According to r2SCAN+rVV10 and r2SCAN, Cs2Hg3I8·H2O (Cm) (remark: signs depend on the cell's orientation) has a piezo constant e11 of -0.06 C/m², a piezo constant e12 of 0.01 C/m², a piezo constant e13 of 0.04 C/m², a piezo constant e15 of -0.01 C/m², a piezo constant e24 of -0.09 C/m² and a piezo constant e26 of 0.14 C/m².